Simulation summary

Compound; Symmetry; Case; experiment; Method; Remark; Result
zircon-type O4PY; -; point defect Ni_Y; -; r²SCAN with HSE06 band edges; -; "no. of unpaired electrons for defect charge +1 2; no. of unpaired electrons for defect charge -1 2; no. of unpaired electrons for defect charge -2 1; no. of unpaired electrons for defect charge -3 0.00"
monoclinic C6H10Cl4CuN8; P2_1/c; -; -; r²SCAN+rVV10 shifted to the HSE06 gap; -; "direct optical absorption onset E_onset at 1 μm⁻¹ 3.62 eV; computed onset–gap separation (E_onset − E_gap) 0.45 eV; direct optical absorption onset E_onset at 10 μm⁻¹ 3.62 eV; direct absorption coefficient at 589 nm 0.00 per μm; ideal solar conversion efficiency of a 0.5 micron thick PV cell without phonon-assisted absorption 0.7 %"
orthorhombic BaSi2; Pnma; point defect In_Si, 4c site (0.41, 0.25, 0.59), most favorable growth conditions for this defect; -; r²SCAN with HSE06 band edges; -; E_form at the VBM (q = -1) 1.60 eV
orthorhombic CsK2PuO5 (cesium potassium plutonium oxide); Immm; -; -; r²SCAN+U; -; computed bandgap 2.05 eV
Mg2Si2As3P; C2; P vacancy; -; r²SCAN with HSE06 band edges; further charges may be stable; emission linewidth at 300 K for electron capture by the +1 charge state 0.28 eV
tetragonal Mg6NiCrO8 (magnesium nickel chromium oxide); P4/mmm; -; -; HSE06 hybrid DFT; -; computed bandgap 0.00 eV
rhombohedral ZnPtF6(01-12) grown on cubic Si(110); -; -; -; r²SCAN+rVV10; -; "work of separation W_sep 3.11 J/m2; shortest interatomic distance across the interface 1.59 Å; interface dipole potential 1.74 eV"
tetragonal Mg-La-Sn compound MgLaSn2; I-42m; point defect Sr_La (12-fold site), site fraction 1/8; -; r²SCAN+SOC; -; DOS within ~0.4 eV of EF 0.319 states/eV per atom
tetragonal Nb-In compound NbIn; I4/mmm; -; -; r2SCAN meta-GGA; -; "bare Drude plasma energy 3.50 eV; lowest of the three principal unscreened plasma energies 2.84 eV; energy of the lowest plasmon mode 14.41 eV; solar absorptivity of the opaque material 45 %; luminous transmittance T_lum for a 10 nm thin film 18 %; hyperbolic spectral bandwidth Δ(ħω) 0.00 eV"
tetragonal AgScCr2O8 (silver scandium chromium oxide); I-4m2; holes; -; r²SCAN + SOC; The undoped crystal's own electrons and holes change the coefficient by 10 μV/K or more up to 10¹⁸ per cm³ at 600 K and up to 10¹⁹ at 900 K, and the second set's often at heavier doping and lower temperature too. Those values, of which some even have their sign reversed, hang on the gap, and on giving electrons and holes the same relaxation time. r2SCAN usually makes a gap too narrow. HSE06 gives these bands a gap of 1.73 eV; "Seebeck coefficient S at T = 300 K and doping concentration 1e+18 cm⁻³ 614 μV/K; Seebeck coefficient S at T = 300 K and doping concentration 1e+19 cm⁻³ 417 μV/K; Seebeck coefficient S at T = 300 K and doping concentration 1e+20 cm⁻³ 226 μV/K; Seebeck coefficient S at T = 300 K and doping concentration 1e+21 cm⁻³ 79 μV/K"
tetragonal As4CdSi2Zn; I-4; -; -; HSE06 + SOC; -; intrinsic electron or hole concentration at 900 K 1.3e+15 cm⁻³
monoclinic Y2CuHfO6 (yttrium copper hafnium oxide); P2_1/c; -; -; r2SCAN meta-GGA; -; "largest atomic magnetic moment 0.55 μ_B; volume magnetization μ0M 0.00 T; energy advantage of parallel spin alignment over the best alternative arrangement -115 meV per magnetic atom"
monoclinic AgF2O2Ta; P2_1/m; -; -; r2SCAN meta-GGA; -; "hole mass 17° off [101] 3.6 mₑ; hole effective mass at 21° from the normal to the bc plane 5.1 mₑ; mh* along b 18 mₑ"
cubic BaF6O4Zr3; Fm-3m; -; -; r2SCAN meta-GGA; -; energy offset between the first and second valence bands 0.51 eV
monoclinic Ga2S3; Cc; -; Ga2S3 (γ, F-43m): zone-centre LO phonon 10.8 THz (298 K, infrared reflectivity); r2SCAN meta-GGA; -; "wavenumber ν̃ of the most intense IR line 304 cm^-1; band strength A of the most intense IR absorption 424 km/mol; total infrared absorption intensity 1606 km/mol; frequency of the highest polar LO mode 432 cm^-1"
orthorhombic BaSnS3 (barium tin sulfide); Pnma; -; -; r²SCAN+rVV10; -; "square root of the per-axis mean-square displacement (MSD) of Ba at 0 K 0.039 Å; square root of the per-axis mean-square displacement (MSD) of Sn at 0 K 0.038 Å; square root of the per-axis mean-square displacement (MSD) of S at 0 K 0.052 Å"
monoclinic TlIn5Se8 (thallium indium selenide); C2/m; -; -; r²SCAN+rVV10; -; "principal EFG component Vzz at the Tl site 10.8 ×10²¹ V/m²; ηQ(Tl) 0.58"
orthorhombic Ca3Al2Ge3 (calcium aluminum germanide); Pnma; -; -; r2SCAN meta-GGA; -; "⟨q_Bader⟩(Ca) 1.36 e; ⟨q_Bader⟩(Al) 1.37 e; ⟨q_Bader⟩(Ge) -2.27 e"
SrMnSn; P4/nmm; -; -; r2SCAN meta-GGA; -; total magnetic moment per atom 0.00 μB/atom
hexagonal Pt-Sn compound Pt5Sn; P-62m; -; -; r2SCAN meta-GGA; -; volume 16.0 A^3/atom
Li5MgSbTe2; Imm2; -; -; HSE06 hybrid DFT; -; "computed direct band gap 2.36 eV; computed energy gap including spin-orbit interaction 2.19 eV"
GeTe2; P-3m1; -; -; WC; -; softest optical mode frequency at q = 0 (negative if unstable) 104.6 cm^-1
rruffite (Ca2Cu(AsO4)2·2H2O); -; -; -; r2SCAN meta-GGA; -; "effective mass mn* for electrons 6° away from [101] 7.8 mₑ; effective mass mn* for electrons 4° away from [10−1] 24 mₑ"
K2NiF4-type Ca2O4Si; I4/mmm; point defect As_Si; -; HSE06 hybrid DFT; -; "E(1−/1+) - E_VBM 4.08 eV; E_CBM - E(1−/1+) 2.05 eV"